Calculated properties

Bi1 O6 Pb1 Sb1 in No. 163 / r2SCAN shifted to the HSE06 gap / refractive index extrapolated to infinite wavelength: 2.23 / electronic contribution to the dielectric constant: 4.98 / RI at 589 nm: 2.35 / static electronic birefringence: 0.059 / Δn(589 nm): 0.038 / direct-transition absorption onset at α = 1 × 10⁴ cm⁻¹: 2.88 eV
Cd2 Se1 Te2 Zn1 in No. 36 / r2SCAN+rVV10 shifted to the HSE06 gap / refractive index extrapolated to infinite wavelength: 2.63 / electronic contribution to the dielectric constant: 6.91 / RI at 589 nm: 2.93 / static electronic birefringence: 0.027 / Δn(589 nm): 0.032 / direct-transition absorption onset at α = 1 × 10⁴ cm⁻¹: 1.84 eV
Bi2TaO5F in Pca21 / r2SCAN shifted to the HSE06 gap+SOC / refractive index extrapolated to infinite wavelength: 2.27 / electronic contribution to the dielectric constant: 5.14 / RI at 589 nm: 2.34 / static electronic birefringence: 0.115 / Δn(589 nm): 0.128 / Abbe no.: 23
Cl5 Ge2 K1 in No. 140 / r2SCAN+rVV10 shifted to the HSE06 gap / refractive index extrapolated to infinite wavelength: 2.01 / electronic contribution to the dielectric constant: 4.04 / RI at 589 nm: 2.09 / static electronic birefringence: 0.047 / Δn(589 nm): 0.081 / Abbe no.: 17
Mg1 Mn2 Na2 O6 in No. 148 / r2SCAN+U shifted to the HSE06 gap / refractive index extrapolated to infinite wavelength: 2.07 / electronic contribution to the dielectric constant: 4.28 / RI at 589 nm: 2.16 / static electronic birefringence: 0.214 / Δn(589 nm): 0.253 / Abbe no.: 16
As1 K2 P1 Zn2 in No. 187 / r2SCAN+rVV10 shifted to the HSE06 gap / refractive index extrapolated to infinite wavelength: 2.69 / electronic contribution to the dielectric constant: 7.25 / RI at 589 nm: 3.15 / static electronic birefringence: 0.726 / Δn(589 nm): 1.138 / direct-transition absorption onset at α = 1 × 10⁴ cm⁻¹: 1.44 eV
Au1 Eu1 Te3 Y1 in No. 63 / r2SCAN+rVV10 shifted to the HSE06 gap / refractive index extrapolated to infinite wavelength: 3.07 / electronic contribution to the dielectric constant: 9.45 / RI at 589 nm: 3.29 / static electronic birefringence: 0.035 / Δn(589 nm): 0.097 / direct-transition absorption onset at α = 1 × 10⁴ cm⁻¹: 1.30 eV
Dy1 Te2 Tl1 in No. 166 / r2SCAN+rVV10 shifted to the HSE06 gap / refractive index extrapolated to infinite wavelength: 2.98 / electronic contribution to the dielectric constant: 8.87 / RI at 589 nm: 3.42 / static electronic birefringence: 0.073 / Δn(589 nm): 0.072 / direct-transition absorption onset at α = 1 × 10⁴ cm⁻¹: 2.45 eV
CsBiCuCl6 in C2 / r2SCAN+rVV10 shifted to the HSE06 gap / refractive index extrapolated to infinite wavelength: 1.80 / electronic contribution to the dielectric constant: 3.24 / RI at 589 nm: 1.86 / static electronic birefringence: 0.099 / Δn(589 nm): 0.116 / direct-transition absorption onset at α = 1 × 10⁴ cm⁻¹: 2.58 eV
B1 Br1 Ca2 N2 in No. 166 / r2SCAN shifted to the HSE06 gap / refractive index extrapolated to infinite wavelength: 1.88 / electronic contribution to the dielectric constant: 3.55 / RI at 589 nm: 1.92 / static electronic birefringence: 0.149 / Δn(589 nm): 0.166 / Abbe no.: 31
Bi1 F6 Y1 in No. 225 / r2SCAN shifted to the HSE06 gap / refractive index extrapolated to infinite wavelength: 1.46 / electronic contribution to the dielectric constant: 2.14 / RI at 589 nm: 1.48 / Abbe no.: 47 / direct-transition absorption onset at α = 1 × 10⁴ cm⁻¹: 6.93 eV / calculated energy difference ΔE (absorption onset minus band gap): 0.00 eV
Br6 K1 Sr1 Tb1 in No. 163 / r2SCAN+rVV10 shifted to the HSE06 gap / refractive index extrapolated to infinite wavelength: 1.73 / electronic contribution to the dielectric constant: 2.99 / RI at 589 nm: 1.76 / static electronic birefringence: 0.014 / Δn(589 nm): 0.015 / Abbe no.: 32